formula, space group, functional, unit cell volume [Å³], number of formula units Z
titanium niobium gallium nitride Ti3NbGa2N2, "P3m1, no. 156", hybrid DFT (HSE06), 104.2, 1